{"formula": "C₁₆H₁₂Br₂N₄O", "sg": "Fdd2", "xc": "r²SCAN+rVV10", "number of electrons in occupied 2p states per C atom": 2.8, "centre of gravity of the occupied C 2p states with respect to the top of the valence band [eV]": -4.96, "number of electrons in occupied 1s states per H atom": 0.6, "centre of gravity of the occupied H 1s states with respect to the top of the valence band [eV]": -5.88, "number of electrons in occupied 2p states per O atom": 5.1, "centre of gravity of the occupied O 2p states with respect to the top of the valence band [eV]": -2.71}
{"formula": "Na₂Ru(OH)₆", "sg": "P3̄", "xc": "r²SCAN+rVV10", "number of electrons in occupied 4d states per Ru atom": 5.9, "centre of gravity of the occupied Ru 4d states with respect to the top of the valence band [eV]": -3.63, "number of electrons in occupied 2p states per O atom": 5.0, "centre of gravity of the occupied O 2p states with respect to the top of the valence band [eV]": -4.54, "number of electrons in occupied 1s states per H atom": 0.3, "centre of gravity of the occupied H 1s states with respect to the top of the valence band [eV]": -7.30}
{"formula": "TiNb₂C₃", "sg": "C2/m", "xc": "r2SCAN meta-GGA", "number of electrons in occupied 3d states per Ti atom": 2.7, "titanium 3d band centre (filled states only, Fermi level at zero) [eV]": -3.76, "number of electrons in occupied 4d states per Nb atom": 3.9, "number of electrons in occupied 2p states per C atom": 3.3, "carbon 2p band centre (filled states only, Fermi level at zero) [eV]": -4.17}
{"formula": "Au₅Ge₂Bi₂", "sg": "C2/m", "xc": "r2SCAN meta-GGA", "number of electrons in occupied 5d states per Au atom": 9.6, "gold 5d band centre (filled states only, Fermi level at zero) [eV]": -4.93, "number of electrons in occupied 4s states per Ge atom": 1.7, "germanium 4s band centre (filled states only, Fermi level at zero) [eV]": -8.57, "number of electrons in occupied 4p states per Ge atom": 2.9, "germanium 4p band centre (filled states only, Fermi level at zero) [eV]": -3.85}